At the r2SCAN level, ZrCu2Zn20 (Fd-3m) shows a mean Bader effective charge QB of Zr of 1.38 e, a mean Bader effective charge QB of Cu of -0.32 e and a mean Bader effective charge QB of Zn of -0.04 e.
At the r2SCAN level, Sn-119 Moessbauer spectrometry of La3Au8Sn3 (C2/m, no. 12) shows a mean IS (vs. CaSnO3 or SnO2) of 1.79 mm/s.
According to r2SCAN, the (110) surface plane of Ta3W (Cmmm, no. 65) (terminated by a half layer of TaW, with 2 Ta beneath) has an isotropic part of the surface stress tensor (positive for tension) of 3.2 N/m.
According to r2SCAN+SOC, mobile electrons in CaSiTeO6 (P312, no. 149) has a thermopower S with 1e+18 carriers/cm³ at 600 K of -517 μV K⁻¹, a thermopower S with 1e+19 carriers/cm³ at 600 K of -321 μV K⁻¹, a thermopower S with 1e+20 carriers/cm³ at 600 K of -143 μV K⁻¹ and a thermopower S with 1e+21 carriers/cm³ at 600 K of -40 μV K⁻¹.
At the r2SCAN level, BaNi2Ga (R-3m, no. 166) shows a formation energy of -0.3 eV/atom.
At the r2SCAN+rVV10 with HSE06 band edges level, interstitial Se in SrIn2Se4 (Fddd) (remark: further charges may be stable) shows a ZPL (h⁺ capture at q = -2) of 1.52 eV, a lattice reorganization energy λ (h⁺ capture, initial q = -2) of 0.63 eV, an average vibrational quantum for hole capture by a center of charge -2 of 10 meV, a lower limit on the Huang–Rhys factor for hole capture by a center of charge -2 of 61.7, a classical barrier for nonradiative hole capture in charge state -2 of 0.32 eV and an emission peak energy for radiative hole capture in charge state -2 of 0.89 eV.
According to r2SCAN, Li2(SH)(SeH) (Pm, no. 6) has a m*_DOS (electrons) of 0.61 mₑ, a CB effective density of states at 300 K of 1.2e+19 cm⁻³, a gap to the next-higher conduction band of 0.35 eV, a hole effective mass of 1.0 mₑ, a hole DOS effective mass of 1.2 mₑ and an effective density of states at the valence band edge at 300 K of 3.3e+19 cm⁻³.
According to r2SCAN+rVV10, La3CSb (P6_3/mmc, no. 194) has a shear modulus of 26.7 GPa, a Young's modulus (Y) of 67.9 GPa, a Poisson's coefficient ν of 0.27, a density of 6.77 g cm⁻³, an inverse volume compressibility of 48.9 GPa and an elastic anisotropy (universal index) of 0.35.
At the r2SCAN level, the (210) surface plane of TiGe (Pnma, no. 62) shows a vacuum work function of 4.3 eV.
At the r2SCAN shifted to the HSE06 gap+SOC level, WMo2Te6 (P-6m2, no. 187) shows an ordinary refractive index at 589 nm of 4.95 and a nc(589 nm) of 3.76.
According to r2SCAN, HfTi2C (R-3m, no. 166) has an average Bader volume per Hf atom of 25.8 Å³, an average Bader volume per Ti atom of 11.2 Å³ and an average Bader volume per C atom of 13.3 Å³.
According to r2SCAN+U, Ba2FeNbO6 (Fm-3m, no. 225) has a logarithmic derivative of the magnetic moment with respect to volume of 0.04 and an inverse volume compressibility of 165 GPa.
According to HSE06+D3, CS2 (P4_2/mnm, no. 136) (P = 2 GPa) has a lowest Γ-point phonon frequency excluding acoustic modes (imaginary reported as negative) of 63.30 cm⁻¹.
According to r2SCAN, the (310) surface plane of MgGa5O8 (F-43m, no. 216) (terminated by 2 O, with MgGa3 beneath and, on the other side, Ga2O4-terminated, with 2 O beneath) has an averaged surface energy E_surf of 0.77 J/m^2 and an azimuthally averaged mean surface stress (tensile > 0) of 2.1 N/m.
According to HSE06+SOC, holes in Li8SnO6 (R-3, no. 148) has a thermopower S with 1e+18 carriers/cm³ at 900 K of 891 μV K⁻¹, a thermopower S with 1e+19 carriers/cm³ at 900 K of 692 μV K⁻¹, a thermopower S with 1e+20 carriers/cm³ at 900 K of 494 μV K⁻¹ and a thermopower S with 1e+21 carriers/cm³ at 900 K of 296 μV K⁻¹.
According to HSE06, a (110)-cut slab of Hf2ZnIn (thickness ≈ 8 Å, Mg substituted for the outermost In) has a vacuum work function of 4.0 eV.